Calculated properties

## Ca2Pt2Cu in Immm
r2SCAN meta-GGA results
energy above hull (E_hull): 0.0 meV per atom
energy of cohesion: 4.71 eV/atom
N(EF): 0.33 per eV per atom
unrenormalized Sommerfeld coefficient γ0: 3.90 mJ/(mol K²)
volumetric mass density: 8.74 g cm⁻³
formation energy with SOC: -0.799 eV/atom

## W-Cr compound W₃Cr₅ in Amm2, #38
r2SCAN meta-GGA results
energy above hull (E_hull): 163 meV per atom
energy of cohesion: 5.00 eV/atom
N(EF): 0.21 per eV per atom
unrenormalized Sommerfeld coefficient γ0: 4.00 mJ/(mol K²)
volumetric mass density: 12.14 g cm⁻³
formation energy with SOC: 0.171 eV/atom

## FrFe₂Br₈ (francium iron bromide) in C2/m, #12
r2SCAN+U+rVV10 results
energy above hull (E_hull): 98 meV per atom
N(EF): 0.12 per eV per atom
unrenormalized Sommerfeld coefficient γ0: 3.2 mJ/(mol K²)
volumetric mass density: 4.10 g cm⁻³
formation energy with SOC: -0.780 eV/atom

## Fe₂Rh₅ZnB₂ (iron rhodium zinc boride) in P4/mbm, #127
r2SCAN meta-GGA results
energy above hull (E_hull): 30 meV per atom
energy of cohesion: 5.40 eV/atom
N(EF): 0.35 per eV per atom
unrenormalized Sommerfeld coefficient γ0: 8.2 mJ/(mol K²)
volumetric mass density: 9.72 g cm⁻³

## Y-Sc-Pd compound Y₃ScPd₁₂ in P4/mmm, #123
r2SCAN meta-GGA results
energy above hull (E_hull): 3 meV per atom
energy of cohesion: 4.98 eV/atom
N(EF): 0.40 per eV per atom
unrenormalized Sommerfeld coefficient γ0: 15.2 mJ/(mol K²)
volumetric mass density: 9.81 g cm⁻³

## Zr-In-Sn compound Zr₅InSn₃ in P6₃/mcm, #193
r2SCAN meta-GGA results
energy above hull (E_hull): 0.0 meV per atom
energy of cohesion: 5.12 eV/atom
N(EF): 0.61 per eV per atom
unrenormalized Sommerfeld coefficient γ0: 13.05 mJ/(mol K²)
volumetric mass density: 7.70 g cm⁻³
formation energy with SOC: -0.608 eV/atom

## Hf₄InGaP₂ (hafnium indium gallium phosphide) in P-6m2, #187
r2SCAN meta-GGA results
energy above hull (E_hull): 70 meV per atom
energy of cohesion: 5.57 eV/atom
N(EF): 0.33 per eV per atom
unrenormalized Sommerfeld coefficient γ0: 6.24 mJ/(mol K²)
volumetric mass density: 10.09 g cm⁻³
formation energy with SOC: -0.887 eV/atom

## Sr-Pd-Ga compound SrPd₉Ga₂ in I4₁/amd, #141
r2SCAN meta-GGA results
energy above hull (E_hull): 0.0 meV per atom
energy of cohesion: 4.22 eV/atom
N(EF): 0.41 per eV per atom
unrenormalized Sommerfeld coefficient γ0: 11.4 mJ/(mol K²)
volumetric mass density: 9.84 g cm⁻³

## YbHg3 in P63/mmc
r2SCAN meta-GGA results
energy above hull (E_hull): 0.0 meV per atom
energy of cohesion: 1.29 eV/atom
N(EF): 0.54 per eV per atom
unrenormalized Sommerfeld coefficient γ0: 5.04 mJ/(mol K²)
volumetric mass density: 13.44 g cm⁻³
formation energy with SOC: -0.481 eV/atom

## In-Sn-Bi compound In₆SnBi₂ in Amm2, #38
r2SCAN+rVV10 results
energy above hull (E_hull): 65 meV per atom
energy of cohesion: 2.67 eV/atom
N(EF): 0.41 per eV per atom
unrenormalized Sommerfeld coefficient γ0: 8.64 mJ/(mol K²)
volumetric mass density: 7.81 g cm⁻³
formation energy with SOC: 0.050 eV/atom

## Mg-Au-Sn compound MgAu₃Sn in Pmmn, #59
r2SCAN meta-GGA results
energy above hull (E_hull): 67 meV per atom
energy of cohesion: 3.33 eV/atom
N(EF): 0.31 per eV per atom
unrenormalized Sommerfeld coefficient γ0: 3.65 mJ/(mol K²)
volumetric mass density: 12.2 g cm⁻³
formation energy with SOC: -0.286 eV/atom

## AuInSb (gold indium antimonide) in P3m1, #156
r2SCAN+rVV10 results
energy above hull (E_hull): 104 meV per atom
energy of cohesion: 3.16 eV/atom
N(EF): 0.50 per eV per atom
unrenormalized Sommerfeld coefficient γ0: 3.54 mJ/(mol K²)
volumetric mass density: 9.90 g cm⁻³
formation energy with SOC: -0.085 eV/atom

## Sr3Al5 in P63/mmc
r2SCAN meta-GGA results
energy above hull (E_hull): 1 meV per atom
energy of cohesion: 3.21 eV/atom
N(EF): 0.35 per eV per atom
unrenormalized Sommerfeld coefficient γ0: 6.56 mJ/(mol K²)
volumetric mass density: 3.13 g cm⁻³

## Mg-Ni-Pt-Ga compound MgNiPtGa in I-4m2, #119
r2SCAN meta-GGA results
energy above hull (E_hull): 91 meV per atom
energy of cohesion: 4.29 eV/atom
N(EF): 0.29 per eV per atom
unrenormalized Sommerfeld coefficient γ0: 2.76 mJ/(mol K²)
volumetric mass density: 10.43 g cm⁻³
formation energy with SOC: -0.552 eV/atom

## Sr₂IrO₃ (strontium iridium oxide) in Immm, #71
r2SCAN meta-GGA results
energy above hull (E_hull): 97 meV per atom
energy of cohesion: 5.40 eV/atom
N(EF): 0.25 per eV per atom
unrenormalized Sommerfeld coefficient γ0: 3.48 mJ/(mol K²)
volumetric mass density: 7.59 g cm⁻³
formation energy with SOC: -2.196 eV/atom

## Sr-Ir-In compound Sr₂IrIn₃ in P6₃/mmc, #194
r2SCAN meta-GGA results
energy above hull (E_hull): 58 meV per atom
energy of cohesion: 3.49 eV/atom
N(EF): 0.45 per eV per atom
unrenormalized Sommerfeld coefficient γ0: 6.36 mJ/(mol K²)
volumetric mass density: 7.85 g cm⁻³
formation energy with SOC: -0.507 eV/atom

## W-Cr-Ir compound WCr₅Ir₆ in P2/m, #10
r2SCAN meta-GGA results
energy above hull (E_hull): 1 meV per atom
energy of cohesion: 5.94 eV/atom
N(EF): 0.75 per eV per atom
unrenormalized Sommerfeld coefficient γ0: 21.4 mJ/(mol K²)
volumetric mass density: 15.89 g cm⁻³
formation energy with SOC: -0.256 eV/atom

## V9Au2Al in Pmmm
r2SCAN meta-GGA results
energy above hull (E_hull): 21 meV per atom
energy of cohesion: 4.53 eV/atom
N(EF): 0.99 per eV per atom
unrenormalized Sommerfeld coefficient γ0: 27.8 mJ/(mol K²)
volumetric mass density: 8.47 g cm⁻³
formation energy with SOC: -0.178 eV/atom

## YPS in P4/nmm
r2SCAN meta-GGA results
energy above hull (E_hull): 62 meV per atom
energy of cohesion: 5.23 eV/atom
N(EF): 0.08 per eV per atom
unrenormalized Sommerfeld coefficient γ0: 0.54 mJ/(mol K²)
volumetric mass density: 4.33 g cm⁻³

## Sc-Co-Al compound Sc₂Co₂Al in Immm, #71
r2SCAN meta-GGA results
energy above hull (E_hull): 37 meV per atom
energy of cohesion: 4.59 eV/atom
N(EF): 0.57 per eV per atom
unrenormalized Sommerfeld coefficient γ0: 6.80 mJ/(mol K²)
volumetric mass density: 4.91 g cm⁻³

## Rh-Pt compound RhPt₅ in Cmmm, #65
r2SCAN meta-GGA results
energy above hull (E_hull): 3 meV per atom
energy of cohesion: 5.65 eV/atom
N(EF): 1.22 per eV per atom
unrenormalized Sommerfeld coefficient γ0: 17.28 mJ/(mol K²)
volumetric mass density: 19.73 g cm⁻³
formation energy with SOC: -0.012 eV/atom

## HfNi2ZnAl4 in I4/mmm
r2SCAN meta-GGA results
energy above hull (E_hull): 41 meV per atom
energy of cohesion: 4.47 eV/atom
N(EF): 0.38 per eV per atom
unrenormalized Sommerfeld coefficient γ0: 7.20 mJ/(mol K²)
volumetric mass density: 6.86 g cm⁻³
formation energy with SOC: -0.530 eV/atom

## Ru-Zn-Al compound Ru₄ZnAl₅ in P4/mmm, #123
r2SCAN meta-GGA results
energy above hull (E_hull): 72 meV per atom
energy of cohesion: 5.09 eV/atom
N(EF): 0.58 per eV per atom
unrenormalized Sommerfeld coefficient γ0: 13.7 mJ/(mol K²)
volumetric mass density: 7.43 g cm⁻³

## Y₂MgTiN (yttrium magnesium titanium nitride) in P4/mmm, #123
r2SCAN meta-GGA results
energy above hull (E_hull): 86 meV per atom
energy of cohesion: 4.67 eV/atom
N(EF): 0.63 per eV per atom
unrenormalized Sommerfeld coefficient γ0: 7.45 mJ/(mol K²)
volumetric mass density: 4.28 g cm⁻³

## GdYPBr₂ in P3m1, #156
r2SCAN+rVV10 results
energy above hull (E_hull): 0.0 meV per atom
energy of cohesion: 5.04 eV/atom
N(EF): 0.24 per eV per atom
unrenormalized Sommerfeld coefficient γ0: 2.85 mJ/(mol K²)
volumetric mass density: 5.31 g cm⁻³

## RbCu₄S₃ (rubidium copper sulfide) in P4/mmm, #123
r2SCAN meta-GGA results
energy above hull (E_hull): 10 meV per atom
energy of cohesion: 3.67 eV/atom
N(EF): 0.46 per eV per atom
unrenormalized Sommerfeld coefficient γ0: 8.80 mJ/(mol K²)
volumetric mass density: 5.04 g cm⁻³
measured: density 4.975 g/cm³ (tetragonal, X-ray density)

## CaZnAl3 in I4mm
r2SCAN meta-GGA results
energy above hull (E_hull): 0.0 meV per atom
energy of cohesion: 3.18 eV/atom
N(EF): 0.21 per eV per atom
unrenormalized Sommerfeld coefficient γ0: 2.45 mJ/(mol K²)
volumetric mass density: 3.14 g cm⁻³

## Sr₂RuN₂ (strontium ruthenium nitride) in C2/m, #12
r2SCAN meta-GGA results
energy above hull (E_hull): 77 meV per atom
energy of cohesion: 4.49 eV/atom
N(EF): 0.16 per eV per atom
unrenormalized Sommerfeld coefficient γ0: 1.85 mJ/(mol K²)
volumetric mass density: 5.46 g cm⁻³

## CrTi₃Te₈ (chromium titanium telluride) in R-3m, #166
r2SCAN+rVV10 results
energy above hull (E_hull): 14 meV per atom
energy of cohesion: 3.92 eV/atom
N(EF): 0.29 per eV per atom
unrenormalized Sommerfeld coefficient γ0: 8.2 mJ/(mol K²)
volumetric mass density: 6.03 g cm⁻³
formation energy with SOC: -0.703 eV/atom

## Nb-V-Mn compound NbV₃Mn₄ in Pmmm, #47
r2SCAN meta-GGA results
energy above hull (E_hull): 47 meV per atom
energy of cohesion: 4.30 eV/atom
N(EF): 0.59 per eV per atom
unrenormalized Sommerfeld coefficient γ0: 11.12 mJ/(mol K²)
volumetric mass density: 6.98 g cm⁻³

## Tl₂CrI₆ (thallium chromium iodide) in Fm-3m, #225
r2SCAN+U+rVV10 results
energy above hull (E_hull): 74 meV per atom
N(EF): 0.54 per eV per atom
unrenormalized Sommerfeld coefficient γ0: 11.43 mJ/(mol K²)
volumetric mass density: 6.21 g cm⁻³
formation energy with SOC: -0.465 eV/atom

## InMo₆Se₄S₄ in P1, #1
r2SCAN meta-GGA results
energy above hull (E_hull): 15 meV per atom
energy of cohesion: 4.57 eV/atom
N(EF): 0.50 per eV per atom
unrenormalized Sommerfeld coefficient γ0: 17.7 mJ/(mol K²)
volumetric mass density: 6.24 g cm⁻³